Computed values

According to r2SCAN meta-GGA, AlMgPt2Sr2 [Ibam, no. 72] has an unscreened plasma energy of the conduction electrons of 3.81 eV, a minimum unscreened ħω_p over polarizations of 2.23 eV, a plasmonic figure of merit −ε′/ε″ at 633 nm of 0.64, a solar absorptance αs (opaque) of 39 %, a visible light transmittance of a 10 nm film of 36 % and an average interband ε₂ between 800 and 2500 nm of 25.
At the r2SCAN meta-GGA level, Ag3Ca2Sn [Fmmm, no. 69] shows an unscreened plasma energy of the conduction electrons of 3.90 eV, a minimum unscreened ħω_p over polarizations of 3.45 eV, a lowest bulk plasmon energy of 10.51 eV, a plasmonic figure of merit −ε′/ε″ at 633 nm of 0.55, a solar absorptance αs (opaque) of 35 % and a visible light transmittance of a 10 nm film of 36 %.
According to r2SCAN meta-GGA, Ag7In2Mg2 [Imm2, no. 44] has an unscreened plasma energy of the conduction electrons of 6.05 eV, a minimum unscreened ħω_p over polarizations of 5.31 eV, a lowest bulk plasmon energy of 7.76 eV, a plasmonic figure of merit −ε′/ε″ at 633 nm of 1.1, a solar absorptance αs (opaque) of 22 % and a visible light transmittance of a 10 nm film of 25 %.
According to r2SCAN meta-GGA, CoCr2Mn [Pmmm, no. 47] has an unscreened plasma energy of the conduction electrons of 2.95 eV, a minimum unscreened ħω_p over polarizations of 2.61 eV, a lowest bulk plasmon energy of 15.61 eV, a solar absorptance αs (opaque) of 46 %, a visible light transmittance of a 10 nm film of 16 % and a width of the energy range where the principal components of Re ε differ in sign of 0.00 eV.